## In2Al2GaAs5 (space group C2)
DFT (PBEsol) results
unit cell volume: 496.1 Å³
number of formula units Z: 2

## MoRu (space group Pmma)
HSE06 hybrid DFT results
unit cell volume (Z = 2): 57.22 Å³

## ScP2S4I (space group P4/mmm)
r2SCAN meta-GGA results
unit cell volume (8 atoms): 196.2 Å³
volume per atom: 24.53 Å³

## PNH$_3$Cl$_3$ (space group Pmn2$_1$)
r2SCAN+D4 results
cell volume (Z = 2): 256.5 Å³

## Ti2Au (space group I4/mmm)
DFT (PBEsol) results
conventional cell volume (Z = 2): 99.47 Å³
volume per atom: 16.58 Å³

## Au$_2$Ag$_3$ intermetallic (space group Fdd2)
r2SCAN meta-GGA results
cell volume V: 705.1 Å³
number of atoms in the cell: 40

## Ti$_9$Fe$_4$Ir$_3$Bi$_2$ intermetallic (space group P4mm)
r2SCAN meta-GGA results
cell volume V: 296.3 Å³
number of formula units Z: 1

## rhombohedral nickel subsulfide
DFT-LDA results
conventional cell volume (hexagonal axes): 186.1 Å³
number of atoms in the cell: 15

## KNbO$_2$S (space group P4mm)
r2SCAN+rVV10 results
conventional cell volume: 90.45 Å³
number of formula units Z: 1

## laitakarite (Bi4Se3) (space group R-3m)
vdW-DF-cx results
unit cell volume (hexagonal axes): 646.2 Å³
number of atoms in the cell: 21

## ScAlO3 perovskite (space group Pnma)
PET-OMat-S (machine-learned potential) results
cell volume: 190.9 Å³
number of atoms in the cell: 20

## sodium osmium nitride (Na$_4$OsN$_3$) (space group Cc)
r2SCAN meta-GGA results
unit cell volume (Z = 4): 513.6 Å³